With RPBE, we obtain for HTaO3 (R-3) a unit cell volume (hexagonal axes, 30 atoms) of 347.6 Å³.